{"compound": "Al5C3N", "space_group": "P63/mmc, #194", "method": "r2SCAN meta-GGA", "spontaneous polarization [μC cm⁻²]": 0.0}